{"compound": "sodium zinc arsenate", "space_group": "No. 82", "method": "DFT (r2SCAN)", "volume of the conventional unit cell (Z = 2) [Å³]": 199.1}
{"compound": "barium copper indium sulfide BaCu3InS4", "space_group": "No. 40", "method": "DFT (r2SCAN)", "unit cell volume [Å³]": 759.6, "number of atoms in the cell": 36}
{"compound": "sodium vanadium selenide NaVSe2", "space_group": "No. 166", "method": "DFT-PBE", "volume of the conventional unit cell (hexagonal axes) [Å³]": 254.5, "number of atoms in the cell": 12}
{"compound": "gallium aluminum phosphide GaAl2P3", "space_group": "No. 44", "method": "PET-OMat-S+D3(BJ) (machine-learned potential)", "unit cell volume (Z = 2) [Å³]": 242.8}
{"compound": "MgCd3", "space_group": "Pm-3m", "method": "DFT (r2SCAN)", "cell volume [Å³]": 84.28, "number of atoms in the cell": 4}
{"compound": "Ba-Au-Zn-In compound BaAu2ZnIn", "space_group": "No. 119", "method": "DFT (r2SCAN)", "conventional cell volume [Å³]": 246.8, "number of formula units Z": 2}
{"compound": "C3H3BrN2O3", "space_group": "No. 11", "method": "rVV10", "unit-cell volume [Å³]": 280.8, "number of atoms in the cell": 24}
{"compound": "indium aluminum gallium nitride InAl3Ga2N6", "space_group": "No. 1", "method": "DFT (r2SCAN)", "cell volume (12 atoms) [Å³]": 138.3, "volume per atom [Å³]": 11.53}